Formula & Symmetry & Case & Method & Result \\
\hline
Te2Se & No. 160 & at 1.5 GPa & PET-MAD-S 1.6+D3(BJ) (machine-learned potential) & lowest Γ-point phonon frequency excluding acoustic modes (imaginary reported as negative) 84.47 cm⁻¹; average lattice thermal conductivity at 300 K 2.872 W/(m K); lattice thermal conductivity perpendicular to the c axis at 300 K 3.535 W/(m K); phonon thermal conductivity along the c-axis at 300 K 1.547 W/(m K); lattice thermal conductivity (κxx + κyy + κzz)/3 at 300 K with one isotope per element 2.896 W/(m K) \\
Ba3P4 & No. 43 & neutral V_Ba defect, site 8a at 0 0 0, Ba-rich & r2SCAN+rVV10 & defect formation energy without geometry optimisation 4.82 eV \\
CsGdS2 & No. 194 & - & r2SCAN+rVV10 & max. atomic-sphere spin moment ms 6.97 μ_B; E(best non-AM order) − E(best AM order) -2.1 meV per magnetic atom \\
PrPt3In2 & No. 62 & - & r²SCAN & cell volume per atom 20.0 Å^3/atom \\